Calculated properties

- orthorhombic SrLaAgS₃ (space group Pnma): r2SCAN+rVV10 hole effective mass along the c axis 0.86 m0, b-axis hole effective mass 1.4 m0, hole effective mass along the a axis 3.4 m0